- AlNbO4 (Cmmm): r2SCAN unit cell volume (12 atoms) 125.7 Å³
- Pd2InTe (P-6m2): MACE-MPA-0 (machine-learned potential) unit cell volume (Z = 1) 85.55 Å³, volume per atom 21.39 Å³
- PtBr3I (C2/m): PET-OMAD-S+D3(BJ) (machine-learned potential) unit cell volume 507.5 Å³, number of formula units Z 4
- CsSc13In12Hf5Se36 (P2/m): r²SCAN+rVV10 unit cell volume (Z = 1) 1842 Å³